First-principles data

Q: What does r2SCAN give for LiMnSnS4 (Imma)?
A: The normalized first moment of the occupied S 3p projected density of states about the VBM is -2.86 eV.